| crystal | symmetry | method | number of electrons per f.u. not assigned to any atom |
|---|---|---|---|
| Rb6I2Cl3 | C2/m | r²SCAN+rVV10 | 0.48 |
| barium antimonide (Ba5Sb3) | P63/mcm | r²SCAN+rVV10 | 0.30 |
| Sr6Cu2In intermetallic | Immm | r²SCAN | 0.88 |
| Sc12RhIn3 intermetallic | P4/mmm | r²SCAN | 0.57 |